DFT results

We ran rev-vdW-DF2 on SnC2N2Se2 in P-1, No. 2 (at 3 GPa) and found that its electron band mass is 0.97 m0.
We ran r²SCAN+rVV10 on ScPaSr2Sb4 in P2/m, No. 10 and found that its electron band mass is 0.50 m0.
We ran r²SCAN+U on VSnMgF6 in P-31c, No. 163 and found that its electron band mass is 0.88 m0.
When TaAuF6 in R-3, No. 148 is calculated with DFT (r2SCAN), the electron band mass is 0.89 m0.
We ran DFT (r2SCAN) on Al4SiC4 in P63mc and found that its electron band mass is 0.34 m0.
When InFeAc2O6 in C2/m, No. 12 is calculated with r²SCAN+U, the electron band mass is 21.00 m0.
We ran r²SCAN+rVV10 on Cs4PtAs2 in R-3m and found that its electron band mass is 1.80 m0.
When ZrO2 (zirconia) in Pca21, No. 29 (-1.5% biaxial strain in the (010) plane) is calculated with DFT (r2SCAN) (remark: doubtful), the electron band mass is 1.86 m0.
When SnRbCl2I in P-1, No. 2 is calculated with sX-LDA (remark: doubtful), the electron band mass is 0.29 m0.
When LiLa2FeO6 in R-3 is calculated with r²SCAN+U, the electron band mass is 2.50 m0.
When Li2VAsO7C in P21/m, No. 11 is calculated with DFT (r2SCAN), the electron band mass is 8.20 m0.
When Ga5NAs4 in I-4m2, No. 119 is calculated with DFT (r2SCAN), the electron band mass is 0.04 m0.
When MoMg4TeO10 in Amm2, No. 38 is calculated with GAM, the electron band mass is 3.45 m0.
We ran DFT (r2SCAN) on Nb2Ca4O9 in P1, No. 1 and found that its electron band mass is 2.00 m0.
We ran r²SCAN+rVV10 on AcBaAsTe in R3m, No. 160 and found that its electron band mass is 0.35 m0.
We ran GAM on PdBa3O4 in I4/mmm, No. 139 (remark: doubtful) and found that its electron band mass is 0.61 m0.
When NbRb2OF5 in I4mm, No. 107 is calculated with DFT (r2SCAN), the electron band mass is 19.00 m0.
When ZnGa2SnO6 in R3 (+3% uniaxial strain along [11-20], other dimensions held) is calculated with hybrid DFT (HSE06), the electron band mass is 0.23 m0.
We ran DFT (r2SCAN) on Ge4SSeTe2 in R3m, No. 160 and found that its electron band mass is 0.24 m0.
We ran DFT (r2SCAN) on Ni2TiHfSi2 in R3m, No. 160 and found that its electron band mass is 0.80 m0.
When Ba4P2S in Fd-3m, No. 227 is calculated with r²SCAN+rVV10, the electron band mass is 0.51 m0.
When In2ScBiO6 in R3, No. 146 is calculated with DFT (r2SCAN), the electron band mass is 1.60 m0.
When ZnHfO3 in R-3 is calculated with OFR2, the electron band mass is 0.40 m0.
When ZrNaCs2Cl6 in Fm-3m, No. 225 is calculated with r²SCAN+rVV10, the electron band mass is 2.70 m0.